Computed values

compound, symmetry, functional, result
Co5Al6, No. 71, PBEsol, unit cell volume 266.3 Å³; number of atoms in the cell 22
Fe3Co2Ni, P-3m1, EAM (force field), unit cell volume (Z = 1) 68.53 Å³
MgZnCd4S2Se4, Cm, PET-OMAD-S (machine-learned potential), unit cell volume 613.7 Å³; number of formula units Z 2
KScNb2O6, I-42m, LAK, unit cell volume (Z = 2) 249.1 Å³
NbNI, No. 129, r2SCAN+D4, unit cell volume (Z = 2) 122.8 Å³; volume per atom 20.47 Å³
MnFe7Co3Al, No. 25, r²SCAN, unit cell volume (Z = 2) 283.7 Å³
MoSiGe, P3212, PBEsol, unit cell volume (Z = 3) 126.1 Å³; volume per atom 14.01 Å³
LuBi7Ti16O44, No. 1, r2SCANh, unit cell volume (68 atoms) 821.4 Å³; volume per atom 12.08 Å³
zinc-blende SnGe, -, optB88-vdW, unit cell volume 244.2 Å³; number of formula units Z 4; volume per atom 30.52 Å³
Mo3WN2, Pmm2, r²SCAN, unit cell volume (6 atoms) 71.88 Å³; volume per atom 11.98 Å³
ClO2F, No. 9, r2SCAN+rVV10, unit cell volume (Z = 4) 244.8 Å³
WMn2Si, No. 225, PBEsol, unit cell volume 188.5 Å³; number of formula units Z 4; volume per atom 11.78 Å³
Ti2Al2CN, No. 44, PET-MAD-S 1.6 (machine-learned potential), unit cell volume 146.2 Å³; number of formula units Z 2
NdSF, P4/nmm, CHGNet 0.3.0 (machine-learned potential), unit cell volume (6 atoms) 109.3 Å³
rutile WO2, No. 136, PBEsol, unit cell volume (Z = 2) 65.81 Å³
ScCrS3, C2, r²SCAN, unit cell volume 383.8 Å³; number of atoms in the cell 20; volume per atom 19.19 Å³
Ti3Ir, No. 71, vdW-DF2, unit cell volume 132.8 Å³; number of atoms in the cell 8
LiAgS4O14, No. 2, r²SCAN, unit cell volume 280.6 Å³; number of atoms in the cell 20
Li2HgGeO4, No. 121, HSE06, unit cell volume 189.6 Å³; number of formula units Z 2
La2Ni4Ge3Sb, No. 99, r²SCAN, unit cell volume 181.4 Å³; number of formula units Z 1; volume per atom 18.14 Å³
Fe2(SeO3)3, No. 176, B3LYP, unit cell volume 432.0 Å³; number of atoms in the cell 28
β1-NiZn, No. 123, r²SCAN, unit cell volume 23.12 Å³; number of formula units Z 1
Zr2Mn2FeAl, No. 63, r²SCAN, unit cell volume (Z = 4) 395.0 Å³
GaAlP2, Pmc21, rSCAN, unit cell volume 162.7 Å³; number of formula units Z 2